Calculated properties

crystal; symmetry; method; shear modulus [GPa]; elastic modulus (E) [GPa]; transverse contraction ratio; mass density [g cm⁻³]; bulk modulus under hydrostatic loading [GPa]; universal anisotropy index A^U
Zn3Ag2Sr2; C2/m; r2SCAN; 16.5; 43.2; 0.31; 5.63; 37.0; 1.1